Simulation summary

K2Cd2STeSe (Cm)
functional: OFR2
energy of mixing from K2Cd2STe2 and K2Cd2SSe2 in the C2/m structure: 5.454 meV/atom